Compound & Space group & System & Method & Remark & Result & experiment \\
\hline
orthorhombic SrAg2In5 & Immm, #71 & - & r2SCAN & - & Fermi-level DOS projected onto Sr 4d orbitals (per eV per Sr atom) 0.27; Fermi-level DOS projected onto Ag 4d orbitals (per eV per Ag atom) 0.048; Fermi-level DOS projected onto In 5s orbitals (per eV per In atom) 0.097; Fermi-level DOS projected onto In 5p orbitals (per eV per In atom) 0.29 & - \\
tetragonal PdInSn & P4_2/mmc, #131 & - & HSE06 & - & formation enthalpy -0.52 eV atom⁻¹ & - \\
rhombohedral Na4Ac3ScS8 & R-3m, #166 & - & r2SCAN+rVV10 & - & computed band-gap energy (incl. SOC) 2.43 eV & - \\
orthorhombic Ba5Sr2Ag & Pbam, #55 & - & r2SCAN & - & main component Vzz of the EFG tensor at Sr 1.91 ×10²¹ V/m²; asymmetry parameter η of the Sr EFG tensor 0.20; Sr NQCC (absolute value) 14.1 MHz; highest NQR transition frequency for Sr 2.34 MHz; main component Vzz of the EFG tensor at Ag -4.03 ×10²¹ V/m²; asymmetry parameter η of the Ag EFG tensor 0.55 & - \\
junction between β-Al0.25Ga1.75O3 and β-Al0.25In0.25Ga1.5O3, pseudomorphic on β-Al0.25Ga1.75O3(010) & - & - & a dielectric-dependent hybrid + SOC & - & conduction band offset (β-Al0.25In0.25Ga1.5O3 relative to β-Al0.25Ga1.75O3) -0.254 eV; computed Eg(β-Al0.25Ga1.75O3) 5.310 eV; computed Eg(β-Al0.25In0.25Ga1.5O3) 5.039 eV & - \\
cubic Cd3ZnSe4 & P-43m, #215 & - & r2SCAN & - & hole Fröhlich polaron binding energy 27 meV; electron Fröhlich polaron binding energy 10 meV & - \\
C8H24Ge4MnN2S10 & I-4 & - & r2SCAN+rVV10 shifted to the HSE06 gap & - & ordinary-ray index of refraction at a wavelength of 589 nm 2.05; refractive index at 589 nm for light polarized along c 2.03 & - \\
rhombohedral InGa4Sb5 & R3m, #160 & - & r2SCAN & doubtful & c-axis lattice thermal conductivity at 300 K 12.82 W m⁻¹ K⁻¹ & Ga0.8In0.2Sb (alloy, F-43m): thermal conductivity 0.068 W/(cm K) (polycrystal, 300 K) \\
orthorhombic VPt3 & Pmmn, #59 & - & SevenNet-0 (machine-learned potential) & - & isotropic shear modulus μ (Hill approximation) 59.74 GPa; isotropic Young's modulus in the Voigt–Reuss–Hill (VRH) scheme 166.3 GPa; relative energy E_rel (reference: Pm-3m structure) -54.67 meV/atom; ν_VRH 0.392; aggregate compressional wave velocity VP 4.375 km s⁻¹; transverse wave speed cT in a polycrystalline solid 1.844 km s⁻¹ & - \\
Y2(SeO3)3 & P-1 & - & r2SCAN & - & slope of Eg versus pressure -69.0 meV/GPa; computed band gap volume deformation potential 3.03 eV; computed slope of the minimum direct gap vs. ln(V/V0) 2.97 eV; bulk modulus B 43.9 GPa & - \\
cubic Si(CN2)2 & Pn-3m, #224 & phosphorus substitutional on silicon & r2SCAN with HSE06 band edges & The perfect crystal gains by a distortion that a defect or a carrier set off in another calculation, so it is probably unstable at 0 K, and these numbers are for the undistorted form & transition level (-/+) above Ev 3.45 eV; transition level (-/+) below Ec 2.11 eV & - \\
CdSnAsP & I212121 & O on P's site & r2SCAN+rVV10 with HSE06 band edges & further charges may be stable & transition level (-/+) above Ev 0.67 eV; transition level (-/+) below Ec 0.07 eV & - \\
rhombohedral SnAs2S6 & R3, #146 & - & r2SCAN+rVV10 & - & mean atomic volume 24.1 Å3/atom & - \\
K4BeP2 & R-3m & O on P's site, in the growth that favours it most & r2SCAN+rVV10 with HSE06 band edges & - & ΔHf (EF = E_VBM + Eg/2) 1.18 eV & - \\
BiRuO4 & P21 & - & HSE06 & - & computed Eg 1.45 eV & - \\
orthorhombic Y5Mn2Te2 & Cmcm, #63 & - & r2SCAN+rVV10 & - & mean atomic volume 26.3 Å3/atom & - \\
monoclinic FeCrO(PO4) & C2/c, #15 & - & r2SCAN+U & - & maximum magnetic moment on an individual atom 3.50 μ_B; volume magnetization μ0M 0.00 T; FM stabilisation energy against the most favourable competing order -16 meV per magnetic atom & - \\
junction between Si0.15625Ge0.84375 and Ge, pseudomorphic on Ge(110) & - & - & HSE06 + SOC & - & conduction band offset (Ge relative to Si0.15625Ge0.84375) 0.039 eV; valence band offset (Si0.15625Ge0.84375 relative to Ge) -0.108 eV; computed Eg(Si0.15625Ge0.84375) 0.785 eV; computed Eg(Ge) 0.716 eV & - \\
orthorhombic Sc11Co4Al9 & Cmmm, #65 & - & r2SCAN & - & plasma frequency 2.36 eV; rms Fermi velocity ⟨v_F²⟩^(1/2) 2.91 ×10⁵ m/s; ρλ 29.9 ×10⁻¹⁶ Ω m²; lowest plasma frequency ωp 1.02 eV; maximum plasma energy ħω_p 3.48 eV; resistivity scaling figure of merit ρλ for the best axis 15.6 ×10⁻¹⁶ Ω m² & - \\
hexagonal TiVB4 & P6/mmm, #191 & - & r2SCAN & - & average Bader charge of Ti 1.51 e; average Bader charge of V 1.33 e; average Bader charge of B -0.71 e & - \\
orthorhombic TiMnH & Pmma, #51 & double counting: fixed, bands: r2scan, kelvin: 600 & r2SCAN+DMFT at 600 K with a fixed double counting & - & magnetic-ion PDOS normalized to the total DOS at the poorer DMFT gap edge (0 when the gap is absent or determined by a wide band) 0.00 % & - \\
Nb3WMo & C2/m & - & r2SCAN & - & K0 219 GPa & - \\
orthorhombic Pd13Au3 & Amm2, #38 & - & r2SCAN & - & Fermi-level DOS projected onto Pd 4d orbitals (per eV per Pd atom) 1.41; Fermi-level DOS projected onto Au 5d orbitals (per eV per Au atom) 0.34 & - \\
glassy NbO (atomic ratio Nb:O = 28.6:71.4) & - & scandium substitutional on niobium & HSE06 & this method missed its lab check; a learned potential made the glass & trap level σ over sites (vertical transition -1 → -2, energies from Ev) 0.42 eV & - \\